Calculated properties

[r²SCAN] cubic TaPt3 [Pm-3m], ε_biax = -2% in the (110) plane: density of states within about 0.2 eV of the Fermi energy = 1.029 states/eV per atom, avg. Fermi velocity v_F = 2.762 10⁵ m/s, energy relative to the unstrained structure = 9.289 meV atom⁻¹, average in-plane stress (tensile positive) = -3.870 GPa